Simulation summary

When Ce2S2Te (I4/mmm) is calculated with PET-OMat-S (machine-learned potential), the unit-cell volume is 287.5 Å³ and the number of atoms in the cell is 10.